{"formula": "L12 TaRh3", "sg": "Pm-3m", "xc": "r²SCAN", "cohesive energy E_coh [eV atom⁻¹]": 6.72}
{"formula": "iridium sulfide (Ir2S3)", "sg": "Pbcn", "case": "with r2SCAN cell and atomic positions", "experiment": "cohesive energy = 5.06 eV per atom", "xc": "diffusion Monte Carlo", "cohesive energy E_coh [eV atom⁻¹]": 4.89}
{"formula": "L12 PtCu3", "case": "with r2SCAN cell and atomic positions", "xc": "RPA", "cohesive energy E_coh [eV atom⁻¹]": 4.01}